First-principles data

N₃Ti₄ in Cmmm, #65
functional: PBEsol with the coupling to phonons
Sommerfeld coefficient: 12.51 mJ/(mol K²)

La6In2O in Fm-3m
functional: PBEsol with the coupling to phonons
Sommerfeld coefficient: 40.83 mJ/(mol K²)

ThTl₃ in Pm-3m, #221
functional: PBEsol with the coupling to phonons
Sommerfeld coefficient: 7.90 mJ/(mol K²)

HfN₄Ti₃ in Pm-3m, #221
functional: PBEsol with the coupling to phonons
Sommerfeld coefficient: 13.51 mJ/(mol K²)